DFT results

HSE06 predicts that Cu3SiO4 (I-42m) has an electron mass in the lightest direction of 1.8 m_e, an electron mass in the heaviest direction of 7.8 m_e, an electron density of states mass of 2.6 m_e, an effective density of conduction states at 300 K of 1.1e+20 per cm³, a hole mass of 6.6 m_e and a hole mass in the lightest direction of 5.7 m_e. HSE06+SOC predicts that stannite CZGeSe has an electron mass in the lightest direction of 0.11 m_e, an electron mass in the heaviest direction of 0.12 m_e, an electron density of states mass of 0.10 m_e, an effective density of conduction states at 300 K of 8.5e+17 per cm³, a hole mass of 0.64 m_e and a hole mass in the lightest direction of 0.60 m_e.